DFT results

Compound & Symmetry & Theory & Remark & Result \\
\hline
SnIn & Cmme, No. 67 & GGA-PBE & - & unit-cell volume 223.6 Å³; number of formula units Z 4 \\
Ir$_2$MgO$_4$ & Fd$\bar{3}$m, No. 227 & r²SCAN & - & unit-cell volume 650.2 Å³; number of atoms in the cell 56; volume per atom 11.61 Å³ \\
Mo$_9$O$_{26}$Cl$_2$ & Cm, No. 8 & r2SCAN+rVV10 & - & unit-cell volume 5328 Å³; number of atoms in the cell 370 \\
Zr$_2$Hf$_2$O & P$\bar{3}$m1, No. 164 & HSE12s & - & unit-cell volume (Z = 1) 94.06 Å³ \\
MoZr$_3$N$_5$ & C2/m, No. 12 & r²SCAN & - & unit-cell volume (36 atoms) 425.5 Å³ \\
GaCoNd & Pnma, No. 62 & r²SCAN & - & unit-cell volume (12 atoms) 233.4 Å³ \\
PrAs & Fm-3m & r2SCAN0 & - & unit-cell volume 225.8 Å³; number of formula units Z 4 \\
SrSiO3 & Pna21 & MACE-MPA-0 (machine-learned potential) & - & unit-cell volume (20 atoms) 352.1 Å³; volume per atom 17.60 Å³ \\
MoTiSi$_2$ & Pmm2, No. 25 & r2SCAN+rVV10 & - & unit-cell volume 57.57 Å³; number of formula units Z 1 \\
Co4PtNi2Al & R-3m & PET-OMat-S (machine-learned potential) & - & unit-cell volume (hexagonal axes, 24 atoms) 283.1 Å³ \\
ordered Sr$_{0.5}$Ca$_{0.5}$CuAs & P$\bar{3}$m1, No. 164 & GGA-PBEsol & - & unit-cell volume (6 atoms) 122.6 Å³ \\
Ti$_3$TaC$_4$ & Cmmm, No. 65 & LAK & - & unit-cell volume 170.0 Å³; number of atoms in the cell 16; volume per atom 10.63 Å³ \\
U2Ni3Al & P63/mmc & GGA-PBEsol & - & unit-cell volume 174.7 Å³; number of formula units Z 2; volume per atom 14.56 Å³ \\
Be$_3$Ni & I4/mmm, No. 139 & r²SCAN & - & unit-cell volume (8 atoms) 66.80 Å³; volume per atom 8.350 Å³ \\
ordered In$_{0.2}$Ga$_{0.4}$Al$_{0.4}$P & I$\bar{4}$m2, No. 119 & GGA-PBEsol & doubtful: it relaxed to a cell whose proportions differ from the given one's by over 8% & unit-cell volume 424.6 Å³; number of atoms in the cell 20 \\
Ca2Pt3Si & R-3m & PET-MAD-S 1.6 (machine-learned potential) & - & unit-cell volume (hexagonal axes, 18 atoms) 322.9 Å³ \\
AsP & R$\bar{3}$m, No. 166 & r2SCAN+rVV10 & - & unit-cell volume (hexagonal axes) 244.7 Å³; number of formula units Z 6; volume per atom 20.39 Å³ \\
ilmenite-type LiNbO3 & R-3 & AM05 & - & unit-cell volume (hexagonal axes, 30 atoms) 335.1 Å³; volume per atom 11.17 Å³ \\
ReCaF$_6$ & Fm$\bar{3}$m, No. 225 & r²SCAN & - & unit-cell volume (32 atoms) 592.6 Å³ \\
Ag$_2$Ta & Cmcm, No. 63 & HSE & - & unit-cell volume (Z = 4) 208.5 Å³ \\
MnNbSi$_2$ & Pmn2$_1$, No. 31 & GGA-PBEsol & - & unit-cell volume (8 atoms) 106.3 Å³ \\
CrTl$_2$F$_6$ & P$\bar{3}$m1, No. 164 & r²SCAN & doubtful: the run may have ended in a false, metastable or unconverged electronic or spin state & unit-cell volume 138.7 Å³; number of formula units Z 1 \\
Ru3MoN2 & P3m1 & r2SCAN+rVV10 & - & unit-cell volume 66.99 Å³; number of atoms in the cell 6 \\
B2 PdSc & - & PET-MAD (a learned potential that was trained on r2SCAN), at its own relaxed structure and not DFT's & - & unit-cell volume (Z = 1) 35.74 Å³ \\
YSH & P$\bar{6}$m2, No. 187 & GGA-PBEsol & - & unit-cell volume (Z = 1) 43.58 Å³; volume per atom 14.53 Å³ \\
Bi$_2$Au$_2$CaBa & C2/m, No. 12 & GGA-PBEsol & - & unit-cell volume 340.8 Å³; number of formula units Z 2 \\
SrBr2 & Pa-3 & r2SCAN+rVV10 & - & unit-cell volume (12 atoms) 417.1 Å³ \\
kesterite CdCu$_2$GeSe$_4$ & - & PET-OMat-S (machine-learned potential) & - & unit-cell volume 383.4 Å³; number of formula units Z 2 \\
Li$_3$N & Cmcm, No. 63 & GGA-PBEsol & - & unit-cell volume 134.8 Å³; number of atoms in the cell 16 \\
AuK$_2$Cs$_3$As$_2$ & R$\bar{3}$m, No. 166 & r²SCAN & - & unit-cell volume (hexagonal axes) 878.4 Å³; number of atoms in the cell 24; volume per atom 36.60 Å³ \\
CuMgAs & P6$_3$mc, No. 186 & r²SCAN & - & unit-cell volume (6 atoms) 98.16 Å³ \\
GaIn$_3$Se$_3$S & Cm, No. 8 & MACE-MPA-0+D3(BJ) (machine-learned potential) & - & unit-cell volume 450.7 Å³; number of formula units Z 2 \\